{"compound": "Zr2GeTe", "space_group": "No. 194", "method": "r2SCAN, harmonic", "ratio of the lowest phonon gap's upper edge to its lower (1 if there is no gap) by r2SCAN": 1.14, "zero-point energy by r2SCAN [meV per atom]": 30.0, "vibrational entropy at 298 K by r2SCAN [J/(mol K)]": 135.6}
{"compound": "Al2B5", "space_group": "No. 12", "method": "r2SCAN, harmonic", "ratio of the lowest phonon gap's upper edge to its lower (1 if there is no gap) by r2SCAN": 1, "zero-point energy by r2SCAN [meV per atom]": 100.5, "vibrational entropy at 298 K by r2SCAN [J/(mol K)]": 74.2}
{"compound": "alpha-lithium aluminum hydride (LiAlH4)", "space_group": "No. 14", "experiment": "standard entropy = 79 J/(mol K)", "method": "r2SCAN, harmonic", "ratio of the lowest phonon gap's upper edge to its lower (1 if there is no gap) by r2SCAN": 1.13, "zero-point energy by r2SCAN [meV per atom]": 144.1, "vibrational entropy at 298 K by r2SCAN [J/(mol K)]": 75.0}
{"compound": "TaTiC2", "space_group": "No. 141", "method": "r2SCAN, harmonic", "ratio of the lowest phonon gap's upper edge to its lower (1 if there is no gap) by r2SCAN": 1.18, "zero-point energy by r2SCAN [meV per atom]": 75.7, "vibrational entropy at 298 K by r2SCAN [J/(mol K)]": 66.8}
{"compound": "AgHfMgB3", "space_group": "No. 164", "system": "element: Ag", "method": "r2SCAN, harmonic", "ratio of the lowest phonon gap's upper edge to its lower (1 if there is no gap) by r2SCAN": 1.23, "zero-point energy by r2SCAN [meV per atom]": 74.3, "vibrational entropy at 298 K by r2SCAN [J/(mol K)]": 121.8, "mean frequency of Ag's vibrations by r2SCAN [cm⁻¹]": 81, "mean force constant of Ag by r2SCAN [N/m]": 47, "root-mean-square displacement of Ag along one axis at 0 K by r2SCAN [Å]": 0.0471}
{"compound": "Au (gold)", "space_group": "No. 220", "experiment": "Au (cubic, Fm-3m): standard entropy = 48 J/(mol K) (298.15 K)", "method": "r2SCAN, harmonic", "ratio of the lowest phonon gap's upper edge to its lower (1 if there is no gap) by r2SCAN": 1, "zero-point energy by r2SCAN [meV per atom]": 15.2, "vibrational entropy at 298 K by r2SCAN [J/(mol K)]": 50.5}
{"compound": "Ta2ZrB4", "space_group": "No. 71", "method": "r2SCAN, harmonic", "ratio of the lowest phonon gap's upper edge to its lower (1 if there is no gap) by r2SCAN": 1.5, "zero-point energy by r2SCAN [meV per atom]": 78.4, "vibrational entropy at 298 K by r2SCAN [J/(mol K)]": 109.9}
{"compound": "IrSc3O6", "space_group": "No. 148", "method": "r2SCAN, harmonic", "ratio of the lowest phonon gap's upper edge to its lower (1 if there is no gap) by r2SCAN": 1, "zero-point energy by r2SCAN [meV per atom]": 69.2, "vibrational entropy at 298 K by r2SCAN [J/(mol K)]": 171}